First-principles data

monoclinic zirconium dioxide, complex of a germanium-for-zirconium substitution and a niobium-for-zirconium substitution (Ge_Zr–Nb_Zr) by DFT-r2SCAN -> minimum computed energy of the pair at 4.56 Å relative to the pair at its shortest separation (total charge +1) 0.22 eV
baddeleyite-type hafnia, complex of a tungsten-for-hafnium substitution and a vacant oxygen site (W_Hf–Va_O) by DFT-r2SCAN -> minimum computed energy of the pair at 3.57 Å relative to the pair at its shortest separation (total charge +4) -0.06 eV, minimum computed energy of the pair at 3.73 Å relative to the pair at its shortest separation (total charge +4) -0.12 eV, minimum computed energy of the pair at 3.92 Å relative to the pair at its shortest separation (total charge +4) -0.01 eV, minimum computed energy of the pair at 4.28 Å relative to the pair at its shortest separation (total charge +4) -0.20 eV, minimum computed energy of the pair at 4.52 Å relative to the pair at its shortest separation (total charge +4) -0.13 eV, minimum computed energy of the pair at 4.77 Å relative to the pair at its shortest separation (total charge +4) -0.17 eV
wurtzite aluminum nitride, complex of a carbon-for-nitrogen substitution and a vacant aluminum site (C_N–Va_Al) by DFT-r2SCAN (remark: C_N–v_Al(-4) may not be converged; C_N–v_Al can rearrange into a lower defect) -> minimum computed energy of the pair at 3.08 Å relative to the pair at its shortest separation (total charge -4) -0.55 eV, minimum computed energy of the pair at 3.64 Å relative to the pair at its shortest separation (total charge -4) -0.78 eV, minimum computed energy of the pair at 4.37 Å relative to the pair at its shortest separation (total charge -4) -0.92 eV